Ga1 In2 N3 (Cmcm, #63) | rev-vdW-DF2 | cell volume 330.9 Å³ | number of atoms in the cell 24 | volume per atom 13.79 Å³
Ca2 H6 Os1 (Fm-3m, #225) | DFT-r2SCAN | cell volume 375.1 Å³ | number of formula units Z 4 | volume per atom 10.42 Å³
Al1 Ga1 Zn2 Zr2 (P-6m2, #187) | optPBE-vdW | cell volume 106.1 Å³ | number of formula units Z 1 | volume per atom 17.69 Å³
RbNaMg2As2 (P4mm) | BLYP | cell volume 174.6 Å³ | number of atoms in the cell 6
Lu1 Na1 O2 (I41/amd, #141) | r2SCAN+rVV10 | cell volume (16 atoms) 200.6 Å³
Ga3 Ge1 Pd2 Sc2 (Cm, #8) | DFT-r2SCAN | cell volume (16 atoms) 268.0 Å³
spinel trisilicon tetranitride | DFT-HSE06 | cell volume (56 atoms) 458.6 Å³ | volume per atom 8.190 Å³
dicobalt silicide (P63/mmc, #194) | DFT-PBEsol | cell volume 62.45 Å³ | number of atoms in the cell 6
SrScAgTe3 (Cmcm) | DFT-r2SCAN | cell volume 707.6 Å³ | number of formula units Z 4 | volume per atom 29.48 Å³
In1 Pt5 (P-62m, #189) | DFT-PBEsol | cell volume (6 atoms) 94.28 Å³
Ga1 Pd1 Zr4 (P4/mcc, #124) | DFT-r2SCAN | cell volume (12 atoms) 243.7 Å³
C14H24Ge2 (C2/m, #12) | r2SCAN+D3(BJ) | cell volume (Z = 2) 778.5 Å³ | volume per atom 9.731 Å³
RbWO3 (Pm-3m) | DFT-PBEsol | cell volume (Z = 1) 61.85 Å³
Sr2ZrSnO6 (P4/mmm) | DFT-PBE | cell volume 144.3 Å³ | number of atoms in the cell 10
As2 Ca1 Li4 (R-3m, #166) | r2SCAN+rVV10 | cell volume (hexagonal axes) 373.0 Å³ | number of formula units Z 3
ordered In0.5Al0.5P (Pmc21, #26) | DFT-r2SCAN | cell volume 183.8 Å³ | number of atoms in the cell 8
KV2MoO8 (C2/m) | PBE+U | cell volume 416.2 Å³ | number of formula units Z 2 | volume per atom 17.34 Å³
manganese diboride (P6/mmm, #191) | PW91 (remark: not the ground state) | cell volume (Z = 1) 22.81 Å³
ordered Cs0.5Rb0.5YbP (P4mm, #99) | r2SCAN+rVV10 | cell volume (6 atoms) 195.0 Å³
germanous oxide (Cmce, #64) | DFT-r2SCAN | cell volume (16 atoms) 246.3 Å³
Al1 In2 Lu1 (P4/mmm, #123) | DFT-PBE | cell volume (Z = 1) 89.45 Å³
Cu2 La2 O5 (Pbam, #55) | DFT-PBE | cell volume 228.6 Å³ | number of formula units Z 2 | volume per atom 12.70 Å³
Cl1 I1 O4 Pb2 Sb2 (Amm2, #38) | AM05 | cell volume 413.7 Å³ | number of formula units Z 2 | volume per atom 20.68 Å³
magnesium dicarbide (I4/mmm, #139) | DFT-r2SCAN | cell volume 73.05 Å³ | number of formula units Z 2 | volume per atom 12.18 Å³